r2SCAN+rVV10 gives MnPdTe4 (C2/m) an electric field gradient Vzz at Mn of 1.50 ×10²¹ V/m², a quadrupole asymmetry parameter for manganese of 0.23, a Mn quadrupolar coupling constant CQ (absolute value) of 12.0 MHz, a highest nuclear quadrupole resonance frequency of manganese of 3.55 MHz, an electric field gradient Vzz at Pd of 1.15 ×10²¹ V/m² and a quadrupole asymmetry parameter for palladium of 0.73. r2SCAN+rVV10 gives HgAs2 (C2/m, #12) a B0 of 39 GPa. r²SCAN predicts that Y4O4Se3 (Amm2, #38) has an electron mass parallel to the a-axis of 0.080 m_0, a me* along b of 1.9 m_0 and a c-axis electron effective mass of 6.3 m_0. r2SCAN+U+rVV10 gives C6H20CuMnO16 (P-1, #2) a H–O nearest-neighbor distance of 0.98 Å, a H–C nearest-neighbor distance of 1.09 Å, a C–O nearest-neighbor distance of 1.25 Å, a Cu–O nearest-neighbor distance of 1.94 Å and a Mn–O nearest-neighbor distance of 2.15 Å. r2SCAN+rVV10 gives Ba8IrPt3 (R-3m) a ⟨V_Bader⟩(Ba) of 43.9 Å³, a ⟨V_Bader⟩(Ir) of 42.9 Å³ and a ⟨V_Bader⟩(Pt) of 43.5 Å³. r²SCAN gives CaCu4Au8 (I4/mmm, #139) an interband ε2 at 3 eV of 8.7 and an interband ε2 at 5 eV of 4.6. r2SCAN+rVV10 predicts that Sr2Mg3Bi4 (Cmce, #64) has a resistivity × MFP, worst axis of 198 ×10⁻¹⁶ Ω m². r2SCAN with HSE06 band edges gives a missing lanthanum atom (V(La)) in weberite-type La3TaO7 (Cmcm, #63) (site 4a at 0 0 0) (remark: By its imaginary polar vibration the perfect crystal would distort at 0 K, and these numbers are for the undistorted form) a (2+/3+) defect level above the top of the valence band of 0.67 eV and a (2+/3+) defect level below the bottom of the conduction band of 4.33 eV. r²SCAN predicts that Cu2SeS (I-42d) has a T_lum (film thickness 10 nm) of 87 %, a spectral extent of optical hyperbolicity of 0.00 eV and an avg. Im ε_inter for λ from 800 to 2500 nm of 11. r²SCAN predicts that Ho2Cr2C3 (C2/m, #12) has a volume of 13 Å³ per atom. r²SCAN predicts that NaAg2RhF6 (R-3, #148) (remark: has imaginary modes) has a most negative phonon frequency of -20 cm⁻¹, a largest phonon frequency in the Brillouin zone of 564 cm⁻¹ and a frequency of the highest longitudinal optical (LO) mode at the Γ point of 564 cm⁻¹. HSE06 + spin-orbit coupling predicts that MgS/Zn0.125Mg0.875S grown on GaAs(001) has an electron barrier from MgS into Zn0.125Mg0.875S of -0.110 eV, a hole barrier from MgS into Zn0.125Mg0.875S of -0.173 eV, a computed band gap of MgS of 4.534 eV and a computed band gap of Zn0.125Mg0.875S of 4.251 eV.